With r2SCAN+rVV10 shifted to the HSE06 gap, we obtain for monoclinic C18H14F4I2N4 (C2/m) a static refractive index n(0) of 1.83, an electronic part of the relative permittivity (εel) of 3.36, a refractive index at a wavelength of 589 nm of 1.89, a long-wavelength birefringence of 0.450, an optical birefringence at 589 nm of 0.508 and an Abbe's number of 21.
With r2SCAN+rVV10 shifted to the HSE06 gap, we obtain for triclinic RbLi2RuCl8 (P-1) a static refractive index n(0) of 2.40, an electronic part of the relative permittivity (εel) of 5.77, a refractive index at a wavelength of 589 nm of 1.58, a long-wavelength birefringence of 0.474, an optical birefringence at 589 nm of 0.666 and a photon energy hν at the 1 per micron onset of direct absorption of 0.91 eV.
With r2SCAN+rVV10 shifted to the HSE06 gap, we obtain for (BCl3)(BI2Cl) (Pm) a static refractive index n(0) of 1.76, an electronic part of the relative permittivity (εel) of 3.11, a refractive index at a wavelength of 589 nm of 1.80, a long-wavelength birefringence of 0.284, an optical birefringence at 589 nm of 0.323 and an Abbe's number of 26.
With r2SCAN shifted to the HSE06 gap, we obtain for hexagonal SrYSi4N7 (P6_3mc) a static refractive index n(0) of 2.11, an electronic part of the relative permittivity (εel) of 4.45, a refractive index at a wavelength of 589 nm of 2.16, a long-wavelength birefringence of 0.009, an optical birefringence at 589 nm of 0.012 and an Abbe's number of 35.
Calculations on monoclinic PtAu2F8 (P2_1/c) with r2SCAN shifted to the HSE06 gap yield a static refractive index n(0) of 2.00, an electronic part of the relative permittivity (εel) of 4.00, a refractive index at a wavelength of 589 nm of 2.14, a long-wavelength birefringence of 0.201, an optical birefringence at 589 nm of 0.226 and a photon energy hν at the 1 per micron onset of direct absorption of 2.63 eV.
With r2SCAN shifted to the HSE06 gap, we obtain for orthorhombic LiAl(CN2)2 (Pbcn) a static refractive index n(0) of 1.94, an electronic part of the relative permittivity (εel) of 3.75, a refractive index at a wavelength of 589 nm of 1.97, a long-wavelength birefringence of 0.715, an optical birefringence at 589 nm of 0.769 and an Abbe's number of 36.
Calculations on trigonal CeMgI6 (P-31m) with r2SCAN+rVV10 shifted to the HSE06 gap yield a static refractive index n(0) of 2.24, an electronic part of the relative permittivity (εel) of 5.01, a refractive index at a wavelength of 589 nm of 2.57, a long-wavelength birefringence of 0.109, an optical birefringence at 589 nm of 0.278 and a photon energy hν at the 1 per micron onset of direct absorption of 1.79 eV.
Calculations on rhombohedral LiAgPb2F6 (R-3) with r2SCAN shifted to the HSE06 gap yield a static refractive index n(0) of 1.77, an electronic part of the relative permittivity (εel) of 3.12, a refractive index at a wavelength of 589 nm of 1.80, a long-wavelength birefringence of 0.041, an optical birefringence at 589 nm of 0.046 and an Abbe's number of 39.